Computed values

Crystal & Space group & System & Method & Frequency ω at which the normalized cumulative κ_L of 100 nm grains reaches 50% [cm⁻¹] & Frequency ω at which the normalized cumulative κ_L of 100 nm grains reaches 90% [cm⁻¹] \\
\hline
AgZnInTe3 & Cm & at 300 K & r²SCAN+rVV10 & 37 & 79 \\